Computed values

HfNNb2 (P4/nmm), +3% biaxial strain in the (001) plane by r²SCAN (remark: doubtful) → minimum distance from N to its nearest neighbors 2.129 Å